Task: estimate the r²SCAN result for interstitial O in Ca2GdO3 (P-3m1).
Answer: binding energy of a single interstitial O atom 3.89 eV, effective volume of one added oxygen atom 18.3 Å^3 and O-induced change in net cell magnetic moment (one atom added) 0.32 μ_B